Computed values

| Compound | Symmetry | System | Method | Result | expt. |
|---|---|---|---|---|---|
| Lu2Ti2O7 | C2/m | at 300 K | r2SCAN meta-GGA | lattice thermal conductivity along the a axis within a single 100 nm grain 4.3 W m-1 K-1; single-grain lattice thermal conductivity κl (b axis, 100 nm grain) 3.4 W m-1 K-1; intragranular κ_lat along the c axis (grain size 100 nm) 3.5 W m-1 K-1 | - |
| Cr(Se2O5)(HSeO3) | Pnma | - | r2SCAN+U | E_hull 8 meV per atom; crystal density 3.66 g/cm^3 | - |
| AgCoSe₂ | C2/m | - | r2SCAN meta-GGA | R(450 nm) 36 %; R(550 nm) 46 %; R(633 nm) 44 %; R(650 nm) 44 % | - |
| Fe3Al | Fm-3m | - | PBE+D3 | a-axis length 5.683 Å | a = 5.792 Å (BiF3 type (D03)) |